r2SCAN run on La2IrPtZn4 in Amm2 finished: permittivity at 633 nm (ε1) = 1.8, permittivity at 633 nm (ε2) = 18
r2SCAN run on NbNiRhZn intermetallic in I-4m2, No. 119 finished: permittivity at 633 nm (ε1) = 8.7, permittivity at 633 nm (ε2) = 29
r2SCAN run on ZrCuAs₂ (zirconium copper arsenide) in I4/mmm, No. 139 finished: permittivity at 633 nm (ε1) = 1.1, permittivity at 633 nm (ε2) = 21
r2SCAN run on V₂Co₃Ga₂ intermetallic in R-3m, No. 166 finished: permittivity at 633 nm (ε1) = 22, permittivity at 633 nm (ε2) = 25
r2SCAN run on MoCr₄Pt intermetallic in F-43m, No. 216 finished: permittivity at 633 nm (ε1) = 3.3, permittivity at 633 nm (ε2) = 40
r2SCAN run on α-calcium digermanide finished: permittivity at 633 nm (ε1) = 21, permittivity at 633 nm (ε2) = 11
r2SCAN run on Y₂Ga₃ intermetallic in Fdd2, No. 43 finished: permittivity at 633 nm (ε1) = -0.99, permittivity at 633 nm (ε2) = 21
r2SCAN run on Fe₄Rh intermetallic in C2/m, No. 12 finished: permittivity at 633 nm (ε1) = -4.3, permittivity at 633 nm (ε2) = 20